Simulation summary

Crystal	Symmetry	Theory	Result
PbAs4Te7	P-3m1	r2SCAN+rVV10	mean Bader charge (Pb) 0.65 e; mean Bader charge (As) 0.21 e; mean Bader charge (Te) -0.21 e
Y₅Cu₂In	#140	DFT-r2SCAN	volume 26 Å³/atom